First-principles data

formula & symmetry & method & result \\
\hline
cubic Cu4CoTa & F-43m & HSE06 hybrid DFT & unit cell volume (Z = 4) 296.0 Å³ \\
rhombohedral TiBe5N4 & R3m & r2SCAN meta-GGA & unit cell volume (hexagonal axes) 216.6 Å³; number of atoms in the cell 30; volume per atom 7.220 Å³ \\
tetragonal RbHI2 & I4/mcm & DFT (PBEsol) & unit-cell volume 585.6 Å³; number of formula units Z 4; volume per atom 36.60 Å³ \\
monoclinic WGeSi & Cm & r2SCAN meta-GGA & unit cell volume (24 atoms) 341.8 Å³ \\
monoclinic PbBaS2 & Pm & PBEsol+D3 & cell volume 115.3 Å³; number of atoms in the cell 4 \\
double perovskite RuMgLa2O6 & - & r2SCAN meta-GGA & volume of the unit cell 247.0 Å³; number of atoms in the cell 20; volume per atom 12.35 Å³ \\
monoclinic Cu2Na2Te3 & C2/m & r2SCAN+rVV10 & volume of the conventional unit cell (Z = 4) 696.4 Å³ \\
Na2BaS2 & I4/mmm & r2SCAN meta-GGA & unit cell volume 246.8 Å³; number of atoms in the cell 10 \\
hexagonal Fe4ErB & P6/mmm & r2SCAN meta-GGA & volume of the unit cell (12 atoms) 154.7 Å³ \\
monoclinic CuY3O5 & P21/m & r2SCAN meta-GGA & unit cell volume (72 atoms) 1067 Å³ \\
CdO & Fm-3m & DFT (PBEsol) & cell volume V (8 atoms) 104.3 Å³ \\
hexagonal Pd3MgSrSi & P-6m2 & r2SCAN meta-GGA & volume of the conventional unit cell 111.9 Å³; number of formula units Z 1 \\
tetragonal Sn2ZnCdCu4S8 & P-42m & r2SCAN meta-GGA & volume of the unit cell 327.8 Å³; number of formula units Z 1; volume per atom 20.49 Å³ \\
monoclinic CsH2AsO4 (cesium dihydrogen arsenate) & P21/m & DFT (PBEsol) & volume of the conventional unit cell 245.6 Å³; number of formula units Z 2 \\
orthorhombic Mo3Ti & Cmcm & r2SCAN meta-GGA & cell volume (Z = 4) 249.2 Å³ \\
monoclinic Mg2ScSi2 & P21/c & r2SCAN meta-GGA & cell volume V 792.4 Å³; number of atoms in the cell 40 \\